Calculated properties

orthorhombic CaMg2Sn3 (Cmmm, no. 65) by r2SCAN -> real part ε1 of the complex permittivity for 633 nm light -9.4, imaginary dielectric function ε2(633 nm) 16
orthorhombic RaInP (Pnma, no. 62) by r2SCAN+rVV10 -> real part ε1 of the complex permittivity for 633 nm light 14, imaginary dielectric function ε2(633 nm) 11
PrAsSe (P4/nmm) by r2SCAN -> real part ε1 of the complex permittivity for 633 nm light -0.03, imaginary dielectric function ε2(633 nm) 3.8
TiPt9Al2 (P4/mmm) by r2SCAN -> real part ε1 of the complex permittivity for 633 nm light 12, imaginary dielectric function ε2(633 nm) 39
rhombohedral Mg3Cu2 (R-3, no. 148) by r2SCAN -> real part ε1 of the complex permittivity for 633 nm light -27, imaginary dielectric function ε2(633 nm) 9.7
rhombohedral MgZr2Rh4Zn (R-3m, no. 166) by r2SCAN -> real part ε1 of the complex permittivity for 633 nm light -1.9, imaginary dielectric function ε2(633 nm) 11
orthorhombic ScHf2CuAu2Zn3 (Amm2, no. 38) by r2SCAN -> real part ε1 of the complex permittivity for 633 nm light -2.5, imaginary dielectric function ε2(633 nm) 25
La2YScTe4 (P2/m) by r2SCAN+rVV10 -> real part ε1 of the complex permittivity for 633 nm light -0.54, imaginary dielectric function ε2(633 nm) 3.5
Y2Ni3ZnSn4 (P-4m2) by r2SCAN -> real part ε1 of the complex permittivity for 633 nm light 2.6, imaginary dielectric function ε2(633 nm) 17
ScZrCSe (P-3m1) by r2SCAN -> real part ε1 of the complex permittivity for 633 nm light 9.1, imaginary dielectric function ε2(633 nm) 9.3
tetragonal BaAuAl2Si (I4mm, no. 107) by r2SCAN -> real part ε1 of the complex permittivity for 633 nm light 13, imaginary dielectric function ε2(633 nm) 20
rhombohedral CaIn2N2 (R-3m, no. 166) by r2SCAN -> real part ε1 of the complex permittivity for 633 nm light 7.8, imaginary dielectric function ε2(633 nm) 12